Formula	Functional	B/G	Longitudinal wave velocity [km s⁻¹]	Transverse acoustic velocity [km s⁻¹]	Average sound speed v_avg [km s⁻¹]	TD [K]	Minimum lattice thermal conductivity κ_min [W m⁻¹ K⁻¹]
α-Li2MnSnS4	r²SCAN	2.38	4.55	2.36	2.64	280	0.65
monoclinic MnSO3·3H2O	r2SCAN+U+rVV10	2.40	5.54	2.87	3.21	460	1.5